First-principles data

According to r2SCAN+rVV10, KTlC$_{4}$ in No. 71 has a magnetic moment of 0.00 μB/formula unit. According to SCAN+rVV10, Ni$_{7}$Cu$_{2}$ in No. 189 (remark: another spin order may be lower) has a magnetic moment of 4.78 μB/formula unit. According to r2SCAN meta-GGA, Li$_{2}$GdHfNb$_{20}$O$_{32}$ in No. 1 has a magnetic moment of 0.00 μB/formula unit. According to r2SCAN meta-GGA, CaPt$_{3}$Ge in No. 99 has a magnetic moment of 0.00 μB/formula unit.